DFT results

* Cd2Hf3O8 in C2/m: r2SCAN meta-GGA net magnetic moment 0.00 μB per formula unit
* NaTi12B6O6N6 in P-62m: r2SCAN meta-GGA net moment 0.00 μB/formula unit
* HfTa2VPbB4 in Immm: r2SCAN meta-GGA net moment 0.00 μB/formula unit
* CaSn2O5 in Pbam: r2SCAN meta-GGA total spin moment 0.00 μB/formula unit
* Ti7WN8 in P-43m: r2SCAN meta-GGA total magnetic moment per formula unit 0.00 μB
* BaCr2O4 in Fd-3m: r2SCAN meta-GGA total magnetic moment per formula unit 6.00 μB
* SrZnAsP in Imm2: HSE06 hybrid DFT total spin moment 0.00 μB per formula unit
* Ca2SbVO6 in I4/m: DFT (PBE) (remark: another spin order may be lower) magnetic moment per formula unit 2.0 μB
* NbCoB2 in Pnma: DFT (PBE) magnetic moment 0.00 μB per formula unit
* Ba2RhZn in R3m: r2SCAN+rVV10 net moment per formula unit 0.59 μB
* WMoNi8 in P4/m: r2SCAN meta-GGA magnetic moment 0.00 μB per formula unit
* C4N4Te in P2_12_12_1: r2SCAN+rVV10 net moment 0.00 μB/formula unit
* Y3InN in Pm-3m: r2SCAN meta-GGA magnetic moment per formula unit 0.00 μB
* Nb9Bi in P4/mmm: r2SCAN meta-GGA magnetic moment 0.00 μB per formula unit
* Ti4CrC5 in R-3m: LAK (remark: other calculations of this phase find no net moment) magnetic moment per formula unit 1.66 μB
* Cu3Zn(OH)6Cl2 in P-3m1: r2SCAN+U+rVV10 total spin moment 3.00 μB per formula unit
* InAlBi2 in I-42d: r2SCAN meta-GGA total spin moment 0.00 μB/formula unit
* Ba2RuSnO6 in P4/mmm: DFT (PBE) (remark: not the ground state) total magnetic moment per formula unit 2.00 μB
* Li2Ca3LaNi2N4 in P-4: r2SCAN meta-GGA net moment 1.00 μB/formula unit
* Ca9Zr5Sn4N18 in C2/m: r2SCAN+rVV10 net moment 0.00 μB/formula unit
* LaPd2Cd3 in P6/mmm: DFT (PBEsol) net magnetic moment 0.00 μB per formula unit
* RbIn2 in Pm-3m: r2SCAN meta-GGA net moment 0.00 μB/formula unit
* NaMnO2 in P-1: HSE06 hybrid DFT magnetic moment per formula unit 0.00 μB
* NaLi2H3 in P-3m1: r2SCAN meta-GGA total magnetic moment 0.00 μB/formula unit